Calculated properties

compound  symmetry  case  method  result
monoclinic FePd$_{8}$Cu$_{2}$  C2/m  under biaxial strain of +2% in the (001) plane, other dimensions fixed  MACE-MPA-0 (machine-learned potential)  E(ε) − E(0) 11.91 meV per atom; average in-plane normal stress (+ tensile, − compressive) 6.155 GPa
monoclinic NaH$_{5}$P$_{2}$O$_{6}$  Cc  -  r²SCAN shifted to the HSE06 gap  n (λ = 589 nm, E at 3° to a) 1.55; index of refraction for b-polarized light (589 nm) 1.55; RI at 589 nm (close to the ab-plane normal) 1.56